Computed values

- hexagonal Na2MgSn (P6_3/mmc): MACE-MPA-0+D3(BJ) (machine-learned potential) unit-cell volume (8 atoms) 208.1 Å³
- rhombohedral In (R-3m): PBE (remark: doubtful: it relaxed to a cell whose proportions differ from the given one's by over 8%) unit-cell volume (hexagonal axes) 82.16 Å³, number of atoms in the cell 3
- CoPd7 (Fm-3m): SevenNet-0 (machine-learned potential) unit-cell volume 480.5 Å³, number of formula units Z 4
- Ru2NiAl3 (P4/mmm): r²SCAN unit-cell volume (Z = 1) 76.94 Å³
- tetragonal AgCu2SbTe4 (I-42m): r2SCAN+rVV10 unit-cell volume 464.3 Å³, number of formula units Z 2, volume per atom 29.02 Å³
- tetragonal CuNi2Co (P4/mmm): r²SCAN unit-cell volume 43.74 Å³, number of atoms in the cell 4
- monoclinic BeAl6O10 (P2_1/c): PET-OMATPES (a learned potential that was trained on r2SCAN), at its own relaxed structure and not DFT's unit-cell volume 1174 Å³, number of atoms in the cell 136
- RhCuPt3 (I4mm): BEEF-vdW unit-cell volume (Z = 2) 151.4 Å³
- rhombohedral Th2C (R-3m): vdW-DF3-opt2 unit-cell volume (hexagonal axes, Z = 3) 216.1 Å³
- Ni2InGa (P4/mmm): r²SCAN unit-cell volume 54.16 Å³, number of formula units Z 1, volume per atom 13.54 Å³
- orthorhombic DyNiRh (Imma): r²SCAN unit-cell volume (Z = 4) 193.3 Å³
- trigonal Ca9Pb3O2 (P-3m1): r²SCAN unit-cell volume 354.2 Å³, number of formula units Z 1
- orthorhombic SiSn (Pnnm): PBEsol unit-cell volume 213.2 Å³, number of formula units Z 4
- tetragonal In3AlP4 (P-4m2): RPBE unit-cell volume 205.7 Å³, number of formula units Z 1
- tetragonal Ba3SrAu8Al4Sn4 (I4mm): r²SCAN unit-cell volume 963.5 Å³, number of formula units Z 2
- tetragonal Ga2Se5 (I4/m): PBE unit-cell volume (14 atoms) 371.0 Å³